Simulation summary

crystal & symmetry & theory & CIE 1976 lightness & CIE 1976 a* coordinate & CIELAB yellow-blue coordinate b* & C* (CIELAB color) \\
\hline
CaSb2 & Cmcm & r²SCAN+rVV10 & 78 & 6 & 7 & 9 \\
SrLaAg$_{2}$ & P4/mmm, No. 123 & DFT-r2SCAN & 75 & 5 & 8 & 9 \\
CuCr5S8 & F-43m & DFT-r2SCAN & 63 & 1 & -2 & 3 \\
NiIr2Zn3 & Cmmm & DFT-r2SCAN & 78 & 0.00 & 3 & 4 \\
TiNbCrIr & F$\bar{4}$3m, No. 216 & DFT-r2SCAN & 84 & 2 & 1 & 2 \\
Mg$_{2}$Ir$_{3}$PtGe$_{4}$ & P$\bar{4}$m2, No. 115 & DFT-r2SCAN & 79 & -4 & 1 & 4 \\
YIrGa$_{3}$ & Pm$\bar{3}$m, No. 221 & DFT-r2SCAN & 75 & 0.00 & -1 & 1 \\
ScHf$_{5}$P$_{6}$ & C2/m, No. 12 & DFT-r2SCAN & 66 & 0.00 & 0.00 & 1 \\
SrAg$_{4}$Ga & Cmmm, No. 65 & DFT-r2SCAN & 88 & 1 & 6 & 6 \\
Zr2AuGa & P4/mmm & DFT-r2SCAN & 74 & 7 & 3 & 8 \\
NiIr$_{2}$Ge$_{4}$ & C2/m, No. 12 & DFT-r2SCAN & 76 & 0.00 & 4 & 4 \\
MgIr$_{4}$B$_{4}$ & P4$_{2}$/nmc, No. 137 & DFT-r2SCAN & 76 & 0.00 & 0.00 & 0.00 \\
Sr$_{5}$Al$_{5}$Ge & P$\bar{6}$m2, No. 187 & DFT-r2SCAN & 79 & -1 & 3 & 3 \\
AgAu$_{2}$Sn$_{8}$ & C2/m, No. 12 & DFT-r2SCAN & 91 & 0.00 & 0.00 & 0.00 \\
La$_{2}$YNi$_{2}$B$_{2}$N$_{3}$ & I4/mmm, No. 139 & DFT-r2SCAN & 63 & 3 & -1 & 3 \\
ScIrSi & P$\bar{6}$2m, No. 189 & DFT-r2SCAN & 73 & 8 & 5 & 9 \\